crystal	space group	theory	isotropically averaged linear thermal expansion coefficient (TEC) at 300 K [×10⁻⁶ K⁻¹]	Grüneisen parameter at 300 K	Cp at 300 K [J/(mol K)]	third-law entropy at 298.15 K [J/(mol K)]
sodium magnesium zinc arsenide Na2MgZnAs2	P-4m2	PBEsol	22.35	1.406	145.98	212.04